DFT results

## Zr2S (space group P-3m1)
r2SCAN+SOC results
volume of the conventional unit cell: 60.98 Å³
number of formula units Z: 1

## Ba3Au2Zn2As4 (space group P-3m1)
DFT-PBEsol results
volume of the conventional unit cell: 279.1 Å³
number of atoms in the cell: 11

## BaSrIrZn6 (space group P3m1)
PET-OMat-S (machine-learned potential) results
remark: doubtful: it relaxed to a cell whose proportions differ from the given one's by over 8%
unit cell volume (Z = 1): 195.5 Å³
volume per atom: 21.72 Å³

## hcp elemental cadmium (space group P6_3/mmc)
DFT-PBE results
conventional cell volume: 45.34 Å³
number of atoms in the cell: 2
volume per atom: 22.67 Å³

## Se4I4BrCl3 (space group P1)
HSE06+D3(BJ) results
volume of the unit cell: 413.0 Å³
number of formula units Z: 1

## lithium selenoindate (space group R-3m)
DFT-HSE06 results
conventional cell volume (hexagonal axes): 258.4 Å³
number of formula units Z: 3

## Sc3CuIn3Si2 (space group P-62m)
PET-OMAD-S (machine-learned potential) results
unit cell volume (9 atoms): 167.9 Å³
volume per atom: 18.65 Å³

## GeSiS2Se2 (space group C2)
DFT-r2SCAN results
unit cell volume: 304.1 Å³
number of formula units Z: 2
volume per atom: 25.34 Å³

## BaSbAs (space group P2_1/m)
DFT-HSE06 results
volume of the unit cell: 195.0 Å³
number of formula units Z: 2

## La6BiSe5 (space group C2/m)
DFT-PBEsol results
unit-cell volume (24 atoms): 685.7 Å³

## CdZn3TeSSe2 (space group Amm2)
DFT (LDA) results
volume of the conventional unit cell: 377.4 Å³
number of formula units Z: 2

## Si5C3Ge2 (space group Imm2)
DFT (LDA) results
cell volume: 283.8 Å³
number of formula units Z: 2
volume per atom: 14.19 Å³